r2SCANh run on tetragonal Cu15NaS32Sn8Zn8 (space group P-4) finished: volume of the unit cell (Z = 1) = 1284 Å³